According to r2SCAN + SOC, AgAuIn2O4 [No. 187] (remark: The undoped crystal's own electrons and holes change the coefficient by 10 μV/K or more up to 10²⁰ per cm³ at 300 K, up to 10²¹ at 600 K and up to 10²¹ at 900 K, and the second set's often at heavier doping and lower temperature too. Those values hang on the overlap, and on giving electrons and holes the same relaxation time. r2SCAN can close a real gap. HSE06 gives these bands a gap of 0.59 eV) has a undoped Seebeck coefficient with scattering by density of states (300 K) of -68 μV/K, a undoped Seebeck coefficient with scattering by density of states (600 K) of -63 μV/K and a undoped Seebeck coefficient with scattering by density of states (900 K) of -58 μV/K.